Task: estimate the r2SCAN result for Ba3In4Sn4 (Immm).
Answer: total DOS at the Fermi energy calculated with SOC 0.35 per eV per atom